compound	space group	theory	result
Ba6Sr2Pt	Fm-3m	DFT-r2SCAN	unit-cell volume (Z = 4) 2104 Å³
Te2Se	P2/c	DFT-r2SCAN	unit-cell volume (Z = 2) 215.6 Å³; volume per atom 35.94 Å³
tetragonal Lu4GaS3	I4/mmm	r²SCAN+rVV10	unit-cell volume (16 atoms) 325.1 Å³; volume per atom 20.32 Å³
O3-lithium iron(III) oxide	-	r²SCAN+U	unit-cell volume (hexagonal axes) 109.8 Å³; number of formula units Z 3
rhombohedral Sc2CO	R-3m	DFT-r2SCAN	unit-cell volume (hexagonal axes, Z = 3) 143.6 Å³; volume per atom 11.97 Å³
FePO4	Imma	r²SCAN+U	unit-cell volume 887.0 Å³; number of atoms in the cell 72; volume per atom 12.32 Å³
Sr2GaSbSe5	Cmc21	r²SCAN+rVV10	unit-cell volume 963.0 Å³; number of formula units Z 4; volume per atom 26.75 Å³
monoclinic CaBiO2Cl	P21/m	DFT (LDA)	unit-cell volume (10 atoms) 188.8 Å³; volume per atom 18.88 Å³
CrB-type nickel monoboride	-	DFT-PBEsol	unit-cell volume (Z = 4) 62.72 Å³
hcp barium	P63/mmc	MACE-MPA-0 (machine-learned potential)	unit-cell volume 126.4 Å³; number of atoms in the cell 2; volume per atom 63.19 Å³
orthorhombic GaGeF7	Imma	r²SCAN+rVV10	unit-cell volume (36 atoms) 451.4 Å³
B1 magnesium oxide	-	DFT-r2SCAN	unit-cell volume (8 atoms) 73.82 Å³